When Li4MnF7 (lithium manganese fluoride) (space group P-1, triclinic) is calculated with r2SCAN+U, the energy above hull is 26 meV/atom and the density is 3.09 g/cm³.
When intermetallic Ba2Ag4Ga3Sn (space group P-4m2, tetragonal) is calculated with r2SCAN, the field gradient Vzz (Ba) is 0.80 ×10²¹ V/m², the field gradient's asymmetry (Ba) is 0.61, the quadrupole coupling size (Ba) is 4.56 MHz, the highest NQR line (Ba) is 2.42 MHz, the field gradient Vzz (Sn) is -15.7 ×10²¹ V/m² and the field gradient's asymmetry (Sn) is 0.00.
When Zr2C (zirconium carbide) (space group P-3m1, trigonal) is calculated with r2SCAN+rVV10, the density is 6.20 g/cm³, the energy above competing phases is 72 meV/atom, the cohesive energy is 7.24 eV/atom and the states at Fermi level is 0.50 per eV per atom.
We ran r2SCAN on intermetallic Sr2Ag5Zn4 (space group Fmmm, orthorhombic) and found that its field gradient Vzz (Sr) is 4.00 ×10²¹ V/m², its field gradient's asymmetry (Sr) is 0.34, its quadrupole coupling size (Sr) is 29.5 MHz, its highest NQR line (Sr) is 4.87 MHz, its field gradient Vzz (Zn) is -4.08 ×10²¹ V/m² and its field gradient's asymmetry (Zn) is 0.33.